Crystal; Space group; System; Functional; Result
Co2AlSi2; P-3m1; Si 2p core level, reference: silicon, in space group 227; r²SCAN; "E_B referred to the Fermi level 99.51 eV; core-level ΔE_b 0.72 eV; initial-state contribution to the core-level shift 0.87 eV; core-hole screening contribution to the binding energy shift -0.15 eV"
Zr3O; R-3c; O(1s) photoemission peak, reference: IrO2, in space group 136; r²SCAN; "E_B referred to the Fermi level 531.72 eV; core-level ΔE_b 1.72 eV; initial-state contribution to the core-level shift 1.15 eV; core-hole screening contribution to the binding energy shift 0.58 eV"
mercuric telluride (HgTe); F-43m; Hg(4f) photoemission peak, reference: mercury, in space group 166; r²SCAN; "E_B referred to the Fermi level 99.85 eV; core-level ΔE_b -0.05 eV; initial-state contribution to the core-level shift -0.26 eV; core-hole screening contribution to the binding energy shift 0.22 eV"
In3Ni2; P-3m1; Ni(2p) photoemission peak, reference: NiAl, in space group 221; r²SCAN; "E_B referred to the Fermi level 852.32 eV; core-level ΔE_b -0.48 eV; initial-state contribution to the core-level shift -0.46 eV; core-hole screening contribution to the binding energy shift -0.02 eV"
delta2-molybdenum mononitride; -; Mo(3d) photoemission peak, reference: molybdenum, in space group 229; r²SCAN; "E_B referred to the Fermi level 228.53 eV; core-level ΔE_b 0.63 eV; initial-state contribution to the core-level shift 0.84 eV; core-hole screening contribution to the binding energy shift -0.21 eV"
Rh4Y3Ge13; Pm-3n; Ge(3d) photoemission peak, reference: germanium, in space group 227; r²SCAN; "E_B referred to the Fermi level 29.03 eV; core-level ΔE_b -0.33 eV; initial-state contribution to the core-level shift 0.07 eV; core-hole screening contribution to the binding energy shift -0.40 eV"
NbReSi; P-62m; Re 4f core level, reference: rhenium, in space group 194; r²SCAN; "E_B referred to the Fermi level 40.99 eV; core-level ΔE_b 0.53 eV; initial-state contribution to the core-level shift 0.55 eV; core-hole screening contribution to the binding energy shift -0.01 eV"
niobium subcarbide (Nb2C); P-3m1; Nb(3d5/2) photoemission peak; HSE06; E_B referred to the Fermi level 202.15 eV
AlAu5Mg; P4/mmm; Al(2p3/2) photoemission peak; HSE06; E_B referred to the Fermi level 73.12 eV
Y3WB7; Cmcm; W 4f7/2 core level; HSE06; E_B referred to the Fermi level 30.98 eV
V4Mn3CaO12; C2/m; Mn(2p) photoemission peak, reference: ferromagnetic MnP, in space group 62; r²SCAN; "E_B referred to the Fermi level 639.82 eV; core-level ΔE_b 1.12 eV; initial-state contribution to the core-level shift 0.56 eV; core-hole screening contribution to the binding energy shift 0.55 eV"
Ga5Mn2Sc; I4/mmm; Mn(2p) photoemission peak, reference: ferromagnetic MnP, in space group 62; r²SCAN; "E_B referred to the Fermi level 638.41 eV; core-level ΔE_b -0.29 eV; initial-state contribution to the core-level shift -0.61 eV; core-hole screening contribution to the binding energy shift 0.32 eV"